BaRh2Sn (No. 59) | PBEsol+DMFT | largest lasting moment of a d shell in the paramagnet 0.085 μB | largest instantaneous moment of a d shell 1.090 μB | mass enhancement of the quasiparticles 1.135